r2SCAN run on SrLa14Y in P4/mmm finished: modulus of rigidity = 14.9 GPa, elastic modulus (E) = 36.5 GPa, Poisson's ratio ν = 0.23, theoretical density = 5.65 g cm⁻³, incompressibility K = 22.5 GPa, universal elastic anisotropy index = 1.5
HSE12s run on Gd3Al5O12 in Ia-3d finished: theoretical bandgap = 6.1 eV; vs measured: optical gap = 5.87 eV (garnet, UV/vis absorption)
r2SCAN+rVV10 run on triclinic C16H32N6NiO14 in P-1 finished: net magnetic moment μ = 0.0 Bohr magnetons per atom
r2SCAN run on B1 YN finished: isotropic shear modulus μ (Hill approximation) = 128.7 GPa, Young's modulus E in the Hill approximation = 308.2 GPa, C11 = 335.4 GPa, C12 = 87.21 GPa, C44 = 131.8 GPa
r2SCAN + spin-orbit coupling run on tetragonal Pt2FeGa intermetallic in P4/mmm finished: magnetic anisotropy energy density = 6.12 MJ/m³, E_MCA = 2.2 meV per magnetic atom
r2SCAN run on monoclinic Au8Zn2Ga intermetallic in C2/m finished: C44 = 38.9 GPa, C55 = 12.1 GPa, C66 = 25.4 GPa, C15 = -10.8 GPa, C25 = -0.2 GPa, C35 = -5.8 GPa
HSE06 + spin-orbit coupling run on orthorhombic gallium niobium oxide GaNb3O9 in Pmc2_1, hole carriers finished: peak thermoelectric power factor per relaxation time at room temperature = 14 ×10¹⁰ W/(m K² s), peak thermoelectric power factor per relaxation time at 600 K = 21 ×10¹⁰ W/(m K² s), peak thermoelectric power factor per relaxation time at 900 K = 25 ×10¹⁰ W/(m K² s)
PBEsol run on cubic barium ruthenium indium oxide Ba2RuInO6 in Fm-3m, under biaxial strain of +1.5% in the (111) plane, other dimensions fixed (remark: not the ground state) finished: softest optical mode frequency at q = 0 (negative if unstable) = -60.24 cm⁻¹
r2SCAN run on MgHf2Al3 in P63/mmc finished: main component Vzz of the EFG tensor at Mg = 1.14 ×10²¹ V/m², asymmetry parameter η of the Mg EFG tensor = 0.00, magnitude of e²qQ/h at the Mg site = 5.49 MHz, frequency of the uppermost Mg NQR line = 1.65 MHz
rVV10 run on monoclinic SbSe2 in C2/m, under biaxial strain of +2% in the (001) plane, other dimensions fixed finished: theoretical bandgap = 0.5 eV
r2SCAN run on Sc2GaBi in Cmcm finished: Sc 3d PDOS at EF (states/eV/Sc atom) = 0.69, Ga 4s PDOS at EF (states/eV/Ga atom) = 0.008, Ga 4p PDOS at EF (states/eV/Ga atom) = 0.20, Bi 6s PDOS at EF (states/eV/Bi atom) = 0.002, Bi 6p PDOS at EF (states/eV/Bi atom) = 0.11
r2SCAN run on monoclinic lithium strontium neptunium oxide LiSrNpO5 in C2/c finished: magnitude of e²qQ/h at the Sr site = 94.7 MHz, frequency of the uppermost Sr NQR line = 15.6 MHz, main component Vzz of the EFG tensor at Np = -55.2 ×10²¹ V/m², asymmetry parameter η of the Np EFG tensor = 0.46
PBEsol run on orthorhombic K3NbSe2Te2 (110) surface in Fmm2, 20.2 Å thick finished: surface energy σ = 0.2 J/m²
r2SCAN+rVV10 run on ZnNiTe in R3m finished: bulk modulus = 46 GPa
SCAN run on cubic CsPbCl3 finished: ΔHf = -1.7 eV per atom
r2SCAN+U run on tetragonal Sr2Cu3O4Cl2 in I4/mmm finished: energy above the convex hull = 18 meV/atom, theoretical density = 4.40 g cm⁻³
r2SCAN run on trigonal palladium germanide Pd25Ge9 in P-3 (remark: without LO-TO splitting) finished: highest optical phonon frequency at Γ = 246 cm⁻¹
r2SCAN+rVV10 run on hexagonal yttrium copper arsenide YCuAs in P6_3/mmc finished: mean atomic volume = 19 Å³/atom
r2SCAN run on filled skutterudite YbCo4P12 (remark: metallic, and in good metals electrons carry most of the heat) finished: Pugh ratio (K/G) = 1.32, longitudinal wave speed cL = 7.35 km/s, transverse sound velocity = 4.51 km/s, mean sound speed = 4.98 km/s, Debye temperature = 619 K, κ_min = 1.6 W/m-K
r2SCAN run on TlPdTeO6 in P-31c finished: Tl 6s PDOS at EF (states/eV/Tl atom) = 0.83, Tl 6p PDOS at EF (states/eV/Tl atom) = 0.038, Pd 4d PDOS at EF (states/eV/Pd atom) = 0.87, Te 5s PDOS at EF (states/eV/Te atom) = 0.044, Te 5p PDOS at EF (states/eV/Te atom) = 0.080, O 2p PDOS at EF (states/eV/O atom) = 0.22
optB88-vdW run on Nb2Pt3S6Se4 in P3m1 finished: N(E) within ~0.4 eV of EF = 0.329 states/eV per atom
AM05 run on cubic AuZn3 intermetallic in Pm-3m, using the AuNi3 cell parameters finished: softest optical mode frequency at q = 0 (negative if unstable) = 140.3 cm⁻¹
r2SCAN run on orthorhombic cesium protactinium tungsten oxide CsPaWO6 in Imma finished: 5p-projected electron count per Cs site in the occupied bands = 6.0, DOS-weighted average of E − E_VBM over occupied Cs 5p states = -6.76 eV, 6d-projected electron count per Pa site in the occupied bands = 1.6, DOS-weighted average of E − E_VBM over occupied Pa 6d states = -3.02 eV, 5f-projected electron count per Pa site in the occupied bands = 1.5, DOS-weighted average of E − E_VBM over occupied Pa 5f states = -1.76 eV
r2SCAN run on Sr2SnMoO6 in P21/c, (011) surface, ending in O over SrO2, SrO2, O and 2 Mo and, on the other side, ending in 2 Sn over O finished: average surface energy = 0.42 J/m², mean tensile surface stress τ (in-plane average) = 0.7 N/m
r2SCAN + spin-orbit coupling run on AgAlTeSe in I212121 finished: Seebeck coefficient α at 900 K without doping = -660 uV/K
r2SCAN+rVV10 run on triclinic C18H8BrCl2F3N4 in P-1 finished: 4p-projected electron count per Br site in the occupied bands = 5.0, DOS-weighted average of E − E_VBM over occupied Br 4p states = -2.34 eV, 3p-projected electron count per Cl site in the occupied bands = 5.0, DOS-weighted average of E − E_VBM over occupied Cl 3p states = -3.40 eV, 2p-projected electron count per F site in the occupied bands = 5.2, DOS-weighted average of E − E_VBM over occupied F 2p states = -6.10 eV
r2SCAN+rVV10 run on Tl4LaF7 in C2/m finished: La–F nearest-neighbor distance = 2.31 Å, Tl–F nearest-neighbor distance = 2.39 Å
v2-sregTM run on rhombohedral Y4SeO2 in R-3m, +1% (11-20) biaxial strain finished: N(E) within ~0.2 eV of EF = 0.479 states/eV per atom
LDA run on tetragonal Tl2SBr2Cl4 in I4/mmm finished: average high-frequency dielectric constant = 6.542, isotropically averaged refractive index n(λ → ∞) = 2.558
Boltzmann equation in r2SCAN, with Mg's mass set to 109.8 run on MgAl2O4 spinel, temperature: 300, grain: 20, mass of: Mg, mass: 109.8 finished: r2SCAN Boltzmann-transport lattice thermal conductivity κ_lat at room temperature, averaged over x, y and z, with the mass of one element artificially changed = 26.91 W/m-K, largest principal value of the r2SCAN BTE lattice thermal conductivity tensor at room temperature with the mass of one element artificially altered = 26.91 W/m-K, lattice thermal conductivity along the least conductive direction at room temperature (BTE, r2SCAN, one element's atomic mass modified) = 26.91 W/m-K, r2SCAN-BTE phonon thermal conductivity anisotropy factor (highest/lowest direction) at room temperature after changing the atomic mass of one element = 1.00, direction-averaged κL at room temperature without isotope scattering (r2SCAN phonon BTE, modified atomic mass for one element) = 28.88 W/m-K, average phonon linewidth-to-frequency ratio at room temperature from the r2SCAN Boltzmann transport equation with the mass of one element modified = 0.90 %
r2SCAN, from the Fermi surface run on Y2Co3Al9 in Cmcm finished: directionally averaged Drude plasma energy = 2.82 eV
r2SCAN run on monoclinic Zr2AuGa2 intermetallic in C2/m finished: mean imaginary part of the interband dielectric function from 800 to 2500 nm = 36